Simulation summary

Within r²SCAN, hexagonal Bi3(TeO6)(BO3) in P63 (remark: signs depend on the cell's orientation) is found to have a piezoelectric stress coefficient (e14) of 0.01 C/m², a piezoelectric stress coefficient (e15) of 0.26 C/m², a piezoelectric stress coefficient (e31) of 0.95 C/m² and a piezoelectric stress coefficient (e33) of 1.49 C/m².

Within r2SCAN+rVV10 and r2SCAN, monoclinic silver magnesium indium selenide (AgMgInSe3) in Cm (remark: signs depend on the cell's orientation) is found to have a piezoelectric stress coefficient (e11) of 0.25 C/m², a piezoelectric stress coefficient (e12) of -0.11 C/m², a piezoelectric stress coefficient (e13) of -0.14 C/m², a piezoelectric stress coefficient (e15) of -0.08 C/m², a piezoelectric stress coefficient (e24) of 0.13 C/m² and a piezoelectric stress coefficient (e26) of -0.09 C/m².

orthorhombic barium scandium aluminum selenide (Ba2ScAlSe5) in Cmc21 was studied in r2SCAN+rVV10 and r2SCAN (remark: signs depend on the cell's orientation), where its piezoelectric stress coefficient (e15) equals 0.05 C/m², its piezoelectric stress coefficient (e24) equals 0.00 C/m², its piezoelectric stress coefficient (e31) equals -0.04 C/m², its piezoelectric stress coefficient (e32) equals 0.33 C/m² and its piezoelectric stress coefficient (e33) equals -0.12 C/m².

Sr8V6O19 in C2 was studied in r2SCAN+U and HSE06 (remark: signs depend on the cell's orientation), where its piezoelectric stress coefficient (e34) equals 0.10 C/m² and its piezoelectric stress coefficient (e36) equals 0.02 C/m².

Within r2SCAN+rVV10 and r2SCAN, InSe3 in P1 (remark: signs depend on the cell's orientation) is found to have a piezoelectric stress coefficient (e11) of 0.34 C/m², a piezoelectric stress coefficient (e12) of -0.07 C/m², a piezoelectric stress coefficient (e13) of -0.17 C/m², a piezoelectric stress coefficient (e14) of -0.11 C/m², a piezoelectric stress coefficient (e15) of -0.08 C/m² and a piezoelectric stress coefficient (e16) of -0.04 C/m².

Within r²SCAN, LiInS2 in Pna21 (remark: signs depend on the cell's orientation) is found to have a piezoelectric stress coefficient (e15) of -0.17 C/m², a piezoelectric stress coefficient (e24) of -0.14 C/m², a piezoelectric stress coefficient (e31) of -0.17 C/m², a piezoelectric stress coefficient (e32) of -0.21 C/m² and a piezoelectric stress coefficient (e33) of 0.37 C/m².

orthorhombic Li3MnO4 (lithium manganate(V)) in Pmn21 was studied in r2SCAN+U and HSE06 (remark: signs depend on the cell's orientation), where its piezoelectric stress coefficient (e15) equals 0.21 C/m², its piezoelectric stress coefficient (e24) equals 0.20 C/m², its piezoelectric stress coefficient (e31) equals 0.40 C/m², its piezoelectric stress coefficient (e32) equals 0.36 C/m² and its piezoelectric stress coefficient (e33) equals -0.80 C/m².

monoclinic Cu2CdGeTe2S2 in C2 was studied in r²SCAN (remark: signs depend on the cell's orientation), where its piezoelectric stress coefficient (e34) equals -0.06 C/m² and its piezoelectric stress coefficient (e36) equals -0.05 C/m².

Within r²SCAN, tetragonal Rb3Nb(O2)4 (rubidium tetraperoxoniobate) in I-42m (remark: signs depend on the cell's orientation) is found to have a piezoelectric stress coefficient (e14) of -0.10 C/m² and a piezoelectric stress coefficient (e36) of -0.37 C/m².

distorted infinite-layer CaFeO2 was studied in r2SCAN+U and HSE06 (remark: signs depend on the cell's orientation), where its piezoelectric stress coefficient (e14) equals 0.57 C/m² and its piezoelectric stress coefficient (e36) equals 0.45 C/m².

Within r²SCAN, cubic tantalum iridium germanide (TaIrGe) in F-43m (remark: signs depend on the cell's orientation) is found to have a piezoelectric stress coefficient (e14) of 0.01 C/m².